First-principles data

Mn4MgS5 [#139]
functional: DFT (r2SCAN)
volume of the unit cell (Z = 2): 346.6 Å³